{"formula": "CuLi4AsBrCl", "sg": "Imm2", "xc": "HSE", "volume of the unit cell [Å³]": 358.3, "number of atoms in the cell": 16}
{"formula": "MoLuI2Cl4", "sg": "Pmma", "xc": "r2SCAN+U", "volume of the unit cell (Z = 2) [Å³]": 562.4}
{"formula": "barite-type lead sulfate", "xc": "HSEsol", "volume of the unit cell (24 atoms) [Å³]": 313.9}
{"formula": "CuMgSi", "sg": "P4/nmm", "xc": "AM05", "volume of the unit cell (Z = 2) [Å³]": 93.92}
{"formula": "K2TeS3 (potassium thiotellurite)", "sg": "P21/c", "xc": "r²SCAN", "volume of the unit cell (24 atoms) [Å³]": 773.5}
{"formula": "Al3HfB8", "sg": "P6/mmm", "xc": "PET-OMAD-S (machine-learned potential)", "volume of the unit cell [Å³]": 106.1, "number of atoms in the cell": 12}
{"formula": "GaAuHf", "sg": "F-43m", "xc": "HSE12", "volume of the unit cell (Z = 4) [Å³]": 241.7, "volume per atom [Å³]": 20.14}
{"formula": "Au4Sb4P8BrF47", "sg": "P1", "xc": "HSE06+D3", "volume of the unit cell [Å³]": 1059, "number of formula units Z": 1}
{"formula": "CuLiO2", "sg": "P42/mmc", "xc": "r²SCAN", "volume of the unit cell (8 atoms) [Å³]": 78.00}
{"formula": "Fe6BSi2", "sg": "P-62m", "xc": "MACE-MPA-0 (machine-learned potential)", "volume of the unit cell [Å³]": 93.95, "number of atoms in the cell": 9}
{"formula": "MoN (molybdenum mononitride)", "sg": "P63/mmc", "xc": "MACE-MPA-0 (machine-learned potential)", "volume of the unit cell [Å³]": 79.48, "number of atoms in the cell": 8}
{"formula": "CrNi3", "sg": "Pmmm", "xc": "MEAM (force field)", "volume of the unit cell [Å³]": 44.58, "number of atoms in the cell": 4}
{"formula": "GaVO3", "sg": "P63/mmc", "xc": "r2SCAN+U", "volume of the unit cell (Z = 2) [Å³]": 103.8, "volume per atom [Å³]": 10.38}
{"formula": "C15 Ir2Lu", "xc": "optB88-vdW", "volume of the unit cell [Å³]": 423.8, "number of atoms in the cell": 24, "volume per atom [Å³]": 17.66}
{"formula": "Pd5Mg2P2", "sg": "P4/mmm", "xc": "HSE", "volume of the unit cell (9 atoms) [Å³]": 137.6}
{"formula": "FeMn4", "sg": "I4/m", "xc": "r²SCAN", "volume of the unit cell (Z = 2) [Å³]": 110.0}
{"formula": "SnGe3SSe3", "sg": "R3m", "xc": "MS0", "volume of the unit cell (hexagonal axes) [Å³]": 551.5, "number of atoms in the cell": 24}
{"formula": "HgNi2Sc3", "sg": "P4/mmm", "xc": "BLYP", "volume of the unit cell [Å³]": 109.3, "number of formula units Z": 1, "volume per atom [Å³]": 18.21}
{"formula": "Nowotny–Juza CdLiN", "xc": "PET-OMat-S (machine-learned potential)", "volume of the unit cell (Z = 4) [Å³]": 156.7}
{"formula": "Ti2HfN3", "sg": "C2/m", "xc": "PET-OMat-S (machine-learned potential)", "volume of the unit cell [Å³]": 250.1, "number of formula units Z": 4}
{"formula": "Cu3O4", "sg": "Fm-3m", "xc": "r²SCAN", "volume of the unit cell [Å³]": 700.0, "number of atoms in the cell": 56}
{"formula": "half-Heusler RhMnSb", "xc": "GGA-PBEsol", "volume of the unit cell [Å³]": 216.6, "number of atoms in the cell": 12}
{"formula": "BiHf2", "sg": "I4/mmm", "xc": "r²SCAN", "volume of the unit cell (Z = 4) [Å³]": 281.5}
{"formula": "Ba3LuS4Cl", "sg": "I4/mcm", "xc": "r²SCAN", "volume of the unit cell [Å³]": 1052, "number of atoms in the cell": 36, "volume per atom [Å³]": 29.23}